First-principles data

tetragonal Y2O2Te (I4/mmm, #139) was studied in derived from a search for surface states (r²SCAN), where its surface-to-bulk band gap ratio (semilocal DFT) equals 95 %.